Simulation summary

With DFT (r2SCAN), we obtain for linnaeite (Co3S4) a unit cell volume of 842.8 Å³ and a number of atoms in the cell of 56.

Calculations on LiCaBO3 (Pbca) with DFT (r2SCAN) yield a volume of the conventional unit cell of 493.4 Å³ and a number of atoms in the cell of 48.